First-principles data

Ba3O12SrW2Zn2 (R3m, rhombohedral)
functional: r²SCAN
net moment m per formula unit: 0.00 μB

KMoO3 (Pm-3m, cubic)
functional: PBEsol
net moment m per formula unit: 0.00 μB

Cd2MgNiO4 (P3m1, trigonal)
functional: LDA
remark: another spin order may be lower
net moment m per formula unit: 1.96 μB

CoFeHfMn2Si4Zr (P2, monoclinic)
functional: AM05
remark: another spin order may be lower
net moment m per formula unit: 5.96 μB

FePZr (Pnma, orthorhombic)
functional: r²SCAN+rVV10
net moment m per formula unit: 0.00 μB

Br6CsOs (R-3m, rhombohedral)
functional: r²SCAN
remark: another spin order may be lower
net moment m per formula unit: 3.00 μB

Au4CoMg6Ni (I4/mmm, tetragonal)
functional: r²SCAN
remark: another spin order may be lower
net moment m per formula unit: 1.37 μB

GaO5RuSr (C2/c, monoclinic)
functional: r²SCAN
net moment m per formula unit: 0.00 μB

FeNi2Ta (I4/mmm, tetragonal)
functional: r²SCAN
remark: another spin order may be lower
net moment m per formula unit: 2.22 μB

N5Zr4 (C2/m, monoclinic)
functional: OFR2
net moment m per formula unit: 0.00 μB

Nb5O12Sn2 (P-1, triclinic)
functional: r²SCAN
net moment m per formula unit: 0.00 μB

Fe6GaNi5 (Immm, orthorhombic)
functional: r²SCAN
net moment m per formula unit: 20.06 μB